At the r²SCAN+rVV10 level, Y$_3$ScSe$_6$ (space group R-3, #148) shows an EFG V$_{zz}$ (Y) of -4.61 ×10²¹ V/m² and an asymmetry parameter of the electric field gradient at Y of 0.41.
According to r²SCAN, RhCuAgZn (space group F-43m) has a Re(ε) at 633 nm of -4.9 and an imaginary part of the dielectric function at 633 nm of 16.
At the r²SCAN level, Sr2Au2Ge3 (space group Cmcm) shows a color coordinate L* of 74, an a* value of -1, a CIELAB b* of -4 and a colour coordinate C* (CIELAB) of 4.
At the r²SCAN+rVV10 with HSE06 band edges level, a C-for-As substitution (C$_{As}$) in Sr$_3$AlAs$_3$ (space group Cmce, #64) (Wyckoff position 8f (0, 0.21, 0.4), at the chemical potential limit most favorable to the defect) shows an E$_{form}$ (E$_F$ at midgap) of 1.77 eV.
At the r²SCAN level, Zr$_5$C$_4$N (space group R-3m, #166) shows a superconducting gap Δ of 0.056 meV, a London magnetic penetration depth of 59 nm, a coherence length of 1800 nm, a renormalized Sommerfeld coefficient γ$_0$(1 + λ$_{ep}$) of 5.6 mJ/(K² mol of formula units), a density of states at the Fermi level for both spins of 0.17 per eV per atom and an ω$_p$ of 3.9 eV.
At the PBEsol on HSE06 bands level, n-type conduction in ZrSiO$_4$ (space group I4$_1$/amd, #141) shows a total density-of-states effective mass at 300 K of 10 m_e, an effective DOS at 300 K of 81 ×10¹⁹ per cm³, a modelled thermoelectric power at 1 × 10¹⁸ carriers/cm³ and 300 K of -710 μV K⁻¹, a PF_max (model, 300 K) of 11 μW/(cm K²), an ε$_∞$ of 3.70 and a static dielectric constant of 12.5.
According to r²SCAN, MgNi$_3$N (space group Pm-3m, #221) has a minimum Ni–N interatomic distance of 1.89 angstrom and a minimum Mg–Ni interatomic distance of 2.67 angstrom.
At the r²SCAN+rVV10 level, BaTiAs$_2$O$_8$ (space group P-3m1, #164) shows a formation energy of -2.29 eV per atom.